- BaMgRuGa2 [P4/mmm]: r2SCAN ε2 at 3 eV excluding the intraband (Drude) term 15, ε2 at 5 eV excluding the intraband (Drude) term 6.6
- ZrNi2Cu [I4/mmm]: SevenNet-0 (machine-learned potential) cell volume per atom 13.6 Å3/atom
- Cu4ZnIn [F-43m]: r2SCAN bulk modulus K 126 GPa
- TlGdSe2 [R-3m], temperature: 600 K: r2SCAN+rVV10 phonon thermal conductivity along the a axis 0.83 W m⁻¹ K⁻¹, lattice thermal conductivity κl in the b direction 0.83 W m⁻¹ K⁻¹, lattice thermal conductivity along [001] 0.57 W m⁻¹ K⁻¹
- CaYTe2 [R-3m]: r2SCAN+rVV10 intraband plasma frequency 3.94 eV, √⟨v_F²⟩ 6.50 ×10⁵ m/s, ρ·λ 21.5 ×10⁻¹⁶ Ω m², minimum plasma energy ħω_p 3.32 eV, maximum plasma energy ħω_p 4.21 eV, ρλ product along the best axis 19.0 ×10⁻¹⁶ Ω m²
- TlSmTe2 [R-3m]: r2SCAN+rVV10 nearest-neighbour bond length d(Sm–Te) 3.14 angstrom, nearest-neighbour bond length d(Tl–Te) 3.43 angstrom
- CaZr5N6, (010) surface slab, approximately 15 Å thick, {110} in cubic notation, with oxygen replacing the outermost nitrogen: PBEsol D(E) averaged from about 0.2 eV below to about 0.2 eV above EF 0.434 states/eV per atom
- a-O66.67Ti33.33, Tl-for-Ti substitution (Tl_{Ti}), averaged over sites: HSE06 (remark: this method missed its lab check; a learned potential made the glass) E_vert(-3→-2) referenced to the valence band maximum 1.21 eV, vertical CTL (-3 → -2) depth from the CBM 3.04 eV
- InSbS3 [Pnma], Sn-for-In substitution (Sn_{In}), at the allowed chemical potentials that minimize its formation energy: r2SCAN+rVV10 with HSE06 band edges (remark: further charges may be stable) defect formation energy E^f for a mid-gap Fermi level -0.28 eV
- MgHgSi2As4 [I-4], temperature: 300: self-consistent phonons (a learned potential corrected by r2SCAN+rVV10, on DFT's structure as the potential relaxed it when warm) lowest static mode wavenumber in the superlattice at 300 K from SCPH using an r2SCAN-corrected machine-learned force field 30 cm^-1, static-limit frequency of the lowest-lying mode that doubles the unit cell, from SCPH at 300 K with a machine-learned potential corrected to the r2SCAN level 32 cm^-1, static frequency of the lowest-lying zone-centre optic mode at 300 K by SCPH with an interatomic potential corrected to the r2SCAN level 44 cm^-1, SCPH static frequency of the lowest Γ-point optical mode (if polar) at 300 K with an r2SCAN-corrected MLIP 44 cm^-1, anharmonicity score σ^A at 300 K from SCPH using an r2SCAN+rVV10-corrected MLIP 0.22, SCPH atomic volume at 300 K using an r2SCAN-corrected potential 23.59 Å3/atom
- a-Ge37Sb29Se26S8 (at.%): r2SCAN+rVV10 (remark: a learned potential made the glass) density 5.098 g/cm^3, Young's modulus (Y) 33.445 GPa, CN_avg 3.073, average bond length 2.576 angstrom, energy of formation -0.026 eV per atom
- U5Re3C8 [P4/mbm]: r2SCAN ε′(633 nm) 4.4, absorptive part ε2 of the complex permittivity for 633 nm light 19
- Rb3NaW2O8 [P-3m1]: r2SCAN+rVV10 computed band-gap energy 5.59 eV
- MgTaSbO6 [P-31m]: r2SCAN+rVV10 density 6.77 g/cm^3, decomposition energy (negative if stable) 85 meV atom⁻¹, crystal binding energy relative to isolated atoms 5.86 eV per atom
- amorphous InGaZnO (atomic ratio In:Ga:Zn:O = 14.3:14.3:14.3:57.1), substitutional rhenium impurity at the gallium site, mean value for the sites sampled: HSE06 (remark: this method failed its lab check; a learned potential made the glass) effective Hubbard correlation energy U of the defect in the +2 charge state 0.75 eV, effective Hubbard correlation energy U of the defect in the +1 charge state 0.35 eV
- Heusler Pd2TiAl [Fm-3m]: r2SCAN volume-specific absorption cross-section σ_abs/V of a small sphere in H₂O (400–700 nm) 18 μm²/μm³, volume-specific absorption cross-section σ_abs/V of a small sphere in H₂O (700–1350 nm) 6.8 μm²/μm³
- Pd2NiIn [P4/mmm]: MACE-MPA-0 (machine-learned potential) (remark: without LO-TO splitting) highest phonon wavenumber at q = 0 (without LO–TO splitting) 192 cm^-1
- Ba2Zn2O2TeSe [P3m1]: r2SCAN powder SHG coefficient 2.49 pm/V, maximum second-order NLO coefficient d for co-polarized fundamental and SH waves 5.59 pm/V, Miller δ 0.032 pm/V
- sillimanite (Al2SiO5) [Pnma]: r2SCAN E_form -3.20 eV per atom; vs experiment: formation enthalpy = -2586.1 kJ/mol (sillimanite, 298.15 K)
- Ce4FeCo3Si4 [P-42m], (001) facet: RPBE DFT-RPBE adsorption energy E_ads of N -1.16 eV
- Ti2Ga [P6_3/mmc]: r2SCAN ε2 at 0.5 eV excluding the intraband (Drude) term 42, ε2 at 0.75 eV excluding the intraband (Drude) term 41, ε2 at 1 eV excluding the intraband (Drude) term 26, ε2 at 1.25 eV excluding the intraband (Drude) term 24, ε2 at 1.5 eV excluding the intraband (Drude) term 30, ε2 at 2 eV excluding the intraband (Drude) term 24
- CsIr3Te8 [P-1]: r2SCAN density 7.55 g/cm^3, decomposition energy (negative if stable) 33 meV atom⁻¹, crystal binding energy relative to isolated atoms 3.78 eV per atom
- CuCoV4O12 [P1]: r2SCAN+U E above hull 9 meV atom⁻¹, density 3.63 g/cm^3
- Sb4Se3 [R-3m]: r2SCAN + SOC (remark: The undoped crystal's own electrons and holes change the coefficient by 10 μV/K or more up to 10²⁰ per cm³ at 300 K, up to 10²⁰ at 600 K and up to 10²⁰ at 900 K, and the second set's often at heavier doping and lower temperature too. Those values, of which some even have their sign reversed, hang on the overlap, and on giving electrons and holes the same relaxation time. r2SCAN can close a real gap. HSE06 gives these bands no gap) ratio of a-axis electrical conductivity to relaxation time at 300 K without doping 28 ×10¹⁸ per Ω m s, ratio of a-axis electrical conductivity to relaxation time at 600 K without doping 27 ×10¹⁸ per Ω m s, ratio of a-axis electrical conductivity to relaxation time at 900 K without doping 28 ×10¹⁸ per Ω m s
- HgZn4Te5 [R3m], ε_[1-100] = -1.5%, uniaxial: Stillinger-Weber (force field) (remark: without LO-TO splitting) highest phonon wavenumber at q = 0 (without LO–TO splitting) 277 cm^-1
- Ni2CuIn5 [Imm2], at 4 GPa: N12 D(E) averaged from about 0.2 eV below to about 0.2 eV above EF 0.421 states/eV per atom
- amorphous In2O3-doped Ga2O3 (5 mol% In2O3): r2SCAN+rVV10 (remark: a learned potential made the glass) density 5.36 g/cm^3
- RhSi [P2_1/c]: revPBE+D3 E_form -0.97 eV per atom; vs experiment: RhSi (P213): formation enthalpy = -122.17 kJ/mol
- chalcostibite CuSbS2 [Pnma]: r2SCAN lowest Γ-point phonon frequency excluding acoustic modes (imaginary reported as negative) 35.14 cm^-1
- YMg2Zn10 [Fmmm]: r2SCAN electric field gradient Vzz at Y 2.56 ×10²¹ V/m², yttrium electric field gradient (EFG) asymmetry parameter 0.28, electric field gradient Vzz at Mg 0.81 ×10²¹ V/m², magnesium electric field gradient (EFG) asymmetry parameter 0.48, size of the Mg NMR quadrupolar coupling CQ 3.91 MHz, highest-frequency Mg NQR line 1.13 MHz
- Sr8Mn2FeN8 [C2/m]: r2SCAN magnetization M 0.00 μB per atom
- Ta2NbWGe2Si6 [I4mm]: PBEsol computed band-gap energy 0.00 eV